SrCsSb (space group #129) | DFT-HSE06 | unit-cell volume (Z = 2): 290.6 Å³ | volume per atom: 48.44 Å³